DFT results

Zn7SeSTe5 [Cm] / r²SCAN / unit cell volume: 734.9 Å³ / number of atoms in the cell: 28 / volume per atom: 26.25 Å³
Y2MnPt3Si4 [P-4m2] / HSE12s / unit cell volume: 166.1 Å³ / number of formula units Z: 1 / volume per atom: 16.61 Å³
Cu3Sb [Fm-3m] / r²SCAN / volume of the unit cell: 234.9 Å³ / number of formula units Z: 4 / volume per atom: 14.68 Å³
stannite Cu2ZnGeS4 [I-42m] / PBEsol / conventional cell volume: 290.8 Å³ / number of atoms in the cell: 16
Pt2NiSn intermetallic [P4/mmm] / GAM / cell volume (4 atoms): 62.44 Å³ / volume per atom: 15.61 Å³
V2Al3 intermetallic [C2/m] / HSE06 / unit-cell volume (10 atoms): 142.4 Å³
strontium lanthanum titanium oxide (SrLa2TiO6) [C2/m] / HSE06 / volume of the conventional unit cell (Z = 2): 289.1 Å³
CsRbBi2S4 [C2] / r²SCAN / volume of the unit cell (16 atoms): 578.2 Å³
CaMn2O4 [C2221] / r²SCAN+U+rVV10 / conventional cell volume: 300.4 Å³ / number of atoms in the cell: 28 / volume per atom: 10.73 Å³
Li3CeBi2 intermetallic [C2/m] / PBEsol / unit cell volume (Z = 2): 275.9 Å³
Y4Au4SiGe3 [Cm] / r²SCAN / unit cell volume: 499.7 Å³ / number of formula units Z: 2
VIr8 intermetallic [I4/mmm] / r²SCAN / volume of the conventional unit cell (Z = 2): 252.7 Å³
alpha-Sn [Fd-3m] / r²SCAN / conventional cell volume: 283.0 Å³ / number of atoms in the cell: 8 / volume per atom: 35.37 Å³
hafnium tungsten silicide (Hf4WSi5) [R-3m] / MACE-MPA-0 (machine-learned potential) / volume of the unit cell (hexagonal axes, Z = 3): 547.8 Å³ / volume per atom: 18.26 Å³
cesium potassium silver bromide (CsK2AgBr4) [Cmcm] / r²SCAN+rVV10 / unit cell volume (32 atoms): 1144 Å³
barium lead fluoride (BaPb2F6) [I4/mmm] / r²SCAN+rVV10 / cell volume: 320.9 Å³ / number of atoms in the cell: 18
Y2AsI2 [P-3m1] / r²SCAN+rVV10 / unit cell volume (5 atoms): 157.9 Å³
Ni4Al2BiSb [Pm] / PET-OMat-S (machine-learned potential) / volume of the unit cell: 122.6 Å³ / number of atoms in the cell: 8
zirconium tin selenide (ZrSn3Se8) [P2/m] / LDA / unit-cell volume (12 atoms): 296.1 Å³ / volume per atom: 24.68 Å³
rubidium copper rhodium bromide (Rb2CuRhBr6) [Fm-3m] / r²SCAN+rVV10 / volume of the conventional unit cell: 1076 Å³ / number of formula units Z: 4
Li2TeO4 [P21/c] / r²SCAN / conventional cell volume: 145.9 Å³ / number of atoms in the cell: 14
cadmium tin sulfide (Cd2SnS3) [Immm] / PBEsol / cell volume (12 atoms): 252.5 Å³
Pb3SnS4 [Cmmm] / PET-OMat-S (machine-learned potential) / cell volume V (Z = 2): 424.4 Å³ / volume per atom: 26.53 Å³
LiIn intermetallic [Pm-3m] / PBE / unit-cell volume (Z = 1): 39.71 Å³
CuZn7 [R-3m] / r²SCAN / cell volume V (hexagonal axes, Z = 3): 329.9 Å³
chalcocyanite (CuSO4) / HSE06 / volume of the unit cell (24 atoms): 278.9 Å³
Ti(CO3)2 [P21/c] / r²SCAN+rVV10 / unit-cell volume: 190.4 Å³ / number of atoms in the cell: 18
YSc2AlInN5 [C2/m] / SevenNet-0 (machine-learned potential) / cell volume (Z = 4): 475.8 Å³
TiIrHgAl intermetallic [F-43m] / PET-MAD-S 1.6 (machine-learned potential) / unit cell volume: 255.5 Å³ / number of atoms in the cell: 16
Ag2O [Fd-3m] / WC / unit cell volume: 824.3 Å³ / number of formula units Z: 8 / volume per atom: 34.35 Å³
Sr2TeSe2 [I4/mmm] / LAK / unit cell volume (10 atoms): 322.6 Å³
PuRhGa [P-62m] / HSE06 (remark: not the ground state) / cell volume V: 176.3 Å³ / number of formula units Z: 3